Calculated properties

[r²SCAN+rVV10] Ba2MgH6 (P-3m1): net moment = 0.00 μB/formula unit
[DFT-r2SCAN] IrO16Si7 (C2) (remark: the magnetic order is undecided): magnetic moment = 3.00 μB/formula unit
[DFT-r2SCAN] K7Li8Sb3 (P-3m1): total spin moment per formula unit = 0.00 μB
[DFT-r2SCAN] Co8Rh (I4/mmm): total magnetic moment per formula unit = 15.59 μB
[r²SCAN+rVV10] As2Ge2Sn5Te10 (Cm): total magnetic moment per formula unit = 0.00 μB
[r²SCAN+D4] thorium nitride iodide (R-3m): magnetic moment = 0.00 μB per formula unit
[DFT-r2SCAN] Ir2LaO6Pt (Cmmm): total magnetic moment per formula unit = 0.00 μB
[DFT-r2SCAN] CsF5Mg2 (I41md): total moment μ_tot = 0.00 μB per formula unit
[r²SCAN+rVV10] Os3P3SeTe2 (P21/c): net magnetic moment = 0.00 μB per formula unit
[DFT-r2SCAN] wolframite-type MgMoO4 (P2/c): total magnetic moment per formula unit = 0.00 μB
[r²SCAN+rVV10] Ga2Ge2O7 (P21/c): net magnetic moment = 0.00 μB/formula unit
[DFT-r2SCAN] RhSr2 (Fm-3m): net magnetic moment = 0.00 μB/formula unit
[OFR2] C40Si39Ti (Cm): net moment per formula unit = 0.00 μB
[DFT-r2SCAN] Ba2AuInO4 (P4/mmm): net magnetic moment = 0.00 μB/formula unit
[DFT-r2SCAN] CrB-type ScSi (Cmcm): total magnetic moment per formula unit = 0.00 μ_B
[PBE+U] CuMnSbO4 (Pnma) (remark: another spin order may be lower): total magnetic moment = 5.17 μB per formula unit